Computed values

Within r2SCAN, Ni2Pu2Sn (P4/mbm, tetragonal) is found to have an energy above the ground-state hull of 33 meV atom⁻¹, a crystal binding energy relative to isolated atoms of 4.21 eV per atom, a DOS(EF) of 1.31 per eV per atom, a band value of the electronic specific heat coefficient of 15.40 mJ/(mol K²), a density of 12.13 g cm⁻³ and a formation energy with SOC of -0.430 eV per atom. Within r2SCAN, Sc5Pd6In (Immm) is found to have an energy above the ground-state hull of 7 meV atom⁻¹, a crystal binding energy relative to isolated atoms of 4.82 eV per atom, a DOS(EF) of 0.56 per eV per atom, a band value of the electronic specific heat coefficient of 16.0 mJ/(mol K²) and a density of 7.63 g cm⁻³. IrCu2 (C2/m) was studied in r2SCAN, where its energy above the ground-state hull equals 48 meV atom⁻¹, its crystal binding energy relative to isolated atoms equals 4.92 eV per atom, its DOS(EF) equals 0.52 per eV per atom, its band value of the electronic specific heat coefficient equals 3.66 mJ/(mol K²), its density equals 14.05 g cm⁻³ and its formation energy with SOC equals 0.044 eV per atom. Ag2F9NiRb3 (P-3m1, trigonal) was studied in r²SCAN+U, where its energy above the ground-state hull equals 6 meV atom⁻¹, its DOS(EF) equals 0.11 per eV per atom, its band value of the electronic specific heat coefficient equals 4.1 mJ/(mol K²) and its density equals 5.03 g cm⁻³. AgAl3Y4 (P4/mmm, tetragonal) was studied in r2SCAN, where its energy above the ground-state hull equals 32 meV atom⁻¹, its crystal binding energy relative to isolated atoms equals 4.17 eV per atom, its DOS(EF) equals 0.56 per eV per atom, its band value of the electronic specific heat coefficient equals 10.56 mJ/(mol K²) and its density equals 4.79 g cm⁻³. BiInN2Sc4 (P-6m2, hexagonal) was studied in r2SCAN, where its energy above the ground-state hull equals 138 meV atom⁻¹, its crystal binding energy relative to isolated atoms equals 5.10 eV per atom, its DOS(EF) equals 0.48 per eV per atom, its band value of the electronic specific heat coefficient equals 9.04 mJ/(mol K²), its density equals 6.33 g cm⁻³ and its formation energy with SOC equals -1.298 eV per atom. AlCaIrO6 (P-31c, trigonal) was studied in r2SCAN, where its energy above the ground-state hull equals 70 meV atom⁻¹, its crystal binding energy relative to isolated atoms equals 5.27 eV per atom, its DOS(EF) equals 0.22 per eV per atom, its band value of the electronic specific heat coefficient equals 4.77 mJ/(mol K²), its density equals 5.41 g cm⁻³ and its formation energy with SOC equals -1.963 eV per atom. Al3InSr4 (Pmm2, orthorhombic) was studied in r2SCAN, where its energy above the ground-state hull equals 60 meV atom⁻¹, its crystal binding energy relative to isolated atoms equals 2.84 eV per atom, its DOS(EF) equals 0.75 per eV per atom, its band value of the electronic specific heat coefficient equals 14.08 mJ/(mol K²) and its density equals 3.28 g cm⁻³. Within r2SCAN, ScCu2Al2 (I4/mmm) is found to have an energy above the ground-state hull of 96 meV atom⁻¹, a crystal binding energy relative to isolated atoms of 4.14 eV per atom, a DOS(EF) of 0.45 per eV per atom, a band value of the electronic specific heat coefficient of 5.35 mJ/(mol K²) and a density of 4.72 g cm⁻³. Co6P4Ti (P-6m2, hexagonal) was studied in r2SCAN, where its energy above the ground-state hull equals 32 meV atom⁻¹, its crystal binding energy relative to isolated atoms equals 4.86 eV per atom, its DOS(EF) equals 0.32 per eV per atom, its band value of the electronic specific heat coefficient equals 8.4 mJ/(mol K²) and its density equals 7.16 g cm⁻³. Within r2SCAN, AsLaPRh2 (P4/nmm, tetragonal) is found to have an energy above the ground-state hull of 66 meV atom⁻¹, a crystal binding energy relative to isolated atoms of 5.39 eV per atom, a DOS(EF) of 0.48 per eV per atom, a band value of the electronic specific heat coefficient of 5.65 mJ/(mol K²) and a density of 8.40 g cm⁻³. AlGa3Ir4La2 (P-4m2, tetragonal) was studied in r2SCAN, where its energy above the ground-state hull equals 17 meV atom⁻¹, its crystal binding energy relative to isolated atoms equals 5.70 eV per atom, its DOS(EF) equals 0.40 per eV per atom, its band value of the electronic specific heat coefficient equals 9.4 mJ/(mol K²), its density equals 11.27 g cm⁻³ and its formation energy with SOC equals -0.842 eV per atom.